Calculated properties

According to r2SCAN+rVV10, Rb2YPuSe4 [P2/m] has an electric field gradient (EFG) V_zz at yttrium nuclei of 1.66 ×10²¹ V/m² and an asymmetry parameter of the electric field gradient at Y of 0.11.